We ran rev-vdW-DF2 on a sheet of orthorhombic platinum(IV) sulfide in Pbca (4 layers) and found that its cleavage energy is 0.39 J/m2.
We ran r2SCAN+rVV10 with HSE06 band edges on an O substitutional on S in tetragonal barium trisulfide in P-42_1m (site 4e at 0.18 0.68 0.48) (remark: further charges may be stable) and found that its emission width at 300 K (electron capture at charge +1) is 0.44 eV.
We ran r2SCAN on antiperovskite CuCo3N and found that its site moments (Co) is 1.57 μB and its site moments (N) is 0.14 μB.
We ran a learned potential on amorphous GaAsSeS (atomic ratio Ga:As:Se:S = 12:7:64.8:16.2) and found that its density is 3.945 g/cm³, its number density is 33.946 atoms/nm³ and its mean coordination is 2.375.
When cubic AuNi7 in Fm-3m is calculated with HSE06 (remark: doubtful: the cells may be in different spin or electronic states, so their differences needn't come from the stated change), the net magnetic moment is 0.91 μB/atom.
When tetragonal InMg2SrGe in I4mm is calculated with r2SCAN+rVV10, the density of states within about 0.2 eV of the Fermi level is 0.243 states/eV per atom.
We ran r2SCAN+rVV10 on slaked lime-II(1 1 0) and found that its surface ionization energy is 5.12 eV.
When Mg2Ga2Se4S in P-3m1 (at 300 K) is calculated with r2SCAN+rVV10, the lattice thermal conductivity is 4.6 W/(m K), the isotopically pure lattice thermal conductivity is 4.7 W/(m K), the lattice thermal conductivity in 100 nm grains is 3.1 W/(m K), the lattice thermal diffusivity is 2.7 mm²/s, the isochoric heat capacity is 1.71 MJ/(m³ K) and the heat capacity weighted anharmonic linewidth percent of frequency is 2.6.